{"compound": "Ta2NbSe12I", "space_group": "P-42_1c, no. 114", "method": "PET-OMat-S (machine-learned potential)", "conventional cell volume [Å³]": 1879, "number of formula units Z": 4}
{"compound": "Ba8BiRh7F40", "space_group": "P-1", "method": "DFT-r2SCAN", "conventional cell volume [Å³]": 892.1, "number of formula units Z": 1, "volume per atom [Å³]": 15.93}
{"compound": "Ga4Al3As7", "space_group": "R3, no. 146", "method": "DFT-r2SCAN", "conventional cell volume (hexagonal axes) [Å³]": 957.7, "number of atoms in the cell": 42}
{"compound": "MnO(OH) (manganese(III) oxyhydroxide)", "space_group": "P1, no. 1", "method": "PBE+U", "conventional cell volume (16 atoms) [Å³]": 157.3}
{"compound": "SnPTe3", "space_group": "P21/m", "method": "PET-OMAD-S (machine-learned potential)", "conventional cell volume [Å³]": 287.6, "number of formula units Z": 2, "volume per atom [Å³]": 28.76}
{"compound": "CsAcSiSe4", "space_group": "P2_1/m, no. 11", "method": "r2SCAN+rVV10", "conventional cell volume [Å³]": 448.6, "number of formula units Z": 2}
{"compound": "TaNbO5", "space_group": "Pmmm", "method": "DFT-PBEsol", "conventional cell volume (14 atoms) [Å³]": 191.6, "volume per atom [Å³]": 13.69}
{"compound": "Al7InP8", "space_group": "P-3m1, no. 164", "method": "PET-OMat-S (machine-learned potential)", "conventional cell volume [Å³]": 270.5, "number of formula units Z": 1, "volume per atom [Å³]": 16.91}
{"compound": "face-centered cubic tin", "method": "DFT-r2SCAN", "conventional cell volume [Å³]": 109.6, "number of atoms in the cell": 4}
{"compound": "NaSrCu2P2", "space_group": "P6_3/mmc, no. 194", "method": "DFT-r2SCAN", "conventional cell volume [Å³]": 237.0, "number of atoms in the cell": 12}
{"compound": "PbMg2I6", "space_group": "P-3m1, no. 164", "method": "r2SCAN+rVV10", "conventional cell volume [Å³]": 330.3, "number of atoms in the cell": 9, "volume per atom [Å³]": 36.70}
{"compound": "CuInSn", "space_group": "P4_2/mmc, no. 131", "method": "PET-MAD-S 1.6 (machine-learned potential)", "conventional cell volume [Å³]": 128.8, "number of atoms in the cell": 6, "volume per atom [Å³]": 21.47}
{"compound": "TiAu2In", "space_group": "P4/mmm, no. 123", "method": "SevenNet-l3i5 (machine-learned potential)", "remark": "doubtful: it relaxed to a cell whose proportions differ from the given one's by over 8%", "conventional cell volume [Å³]": 75.17, "number of atoms in the cell": 4}
{"compound": "Ca3AsP", "space_group": "R3c, no. 161", "method": "DFT-r2SCAN", "conventional cell volume (hexagonal axes) [Å³]": 898.5, "number of atoms in the cell": 30}
{"compound": "orthorhombic dimolybdenum carbide", "method": "r2SCAN+D4", "conventional cell volume (12 atoms) [Å³]": 148.0, "volume per atom [Å³]": 12.33}
{"compound": "Ta5Nb2", "space_group": "I4/mmm, no. 139", "method": "DFT-PBEsol", "conventional cell volume [Å³]": 246.6, "number of formula units Z": 2}
{"compound": "CsTlSiCl5Br", "space_group": "Imm2", "method": "DFT-PBEsol", "conventional cell volume [Å³]": 495.2, "number of formula units Z": 2}
{"compound": "YSc4O", "space_group": "Cmcm", "method": "DFT-r2SCAN", "conventional cell volume [Å³]": 504.0, "number of atoms in the cell": 24}
{"compound": "CuNiIn3", "space_group": "P3m1, no. 156", "method": "TM", "conventional cell volume (Z = 1) [Å³]": 89.26, "volume per atom [Å³]": 17.85}
{"compound": "Cu2Al2Te2SeS", "space_group": "P1, no. 1", "method": "DFT-r2SCAN", "conventional cell volume [Å³]": 187.2, "number of atoms in the cell": 8, "volume per atom [Å³]": 23.41}
{"compound": "Al2In2N2PAs", "space_group": "Pmm2", "method": "HISS", "conventional cell volume [Å³]": 139.1, "number of formula units Z": 1, "volume per atom [Å³]": 17.39}
{"compound": "Sr3Sc2O7", "space_group": "I4/mmm, no. 139", "method": "r2SCAN+rVV10", "conventional cell volume (Z = 2) [Å³]": 343.8}
{"compound": "MoPt3Co2", "space_group": "P-6m2, no. 187", "method": "EAM (force field)", "conventional cell volume [Å³]": 81.81, "number of atoms in the cell": 6, "volume per atom [Å³]": 13.64}
{"compound": "Co2Cu2Ag3Al", "space_group": "P4mm, no. 99", "method": "DFT-r2SCAN", "conventional cell volume [Å³]": 110.6, "number of atoms in the cell": 8}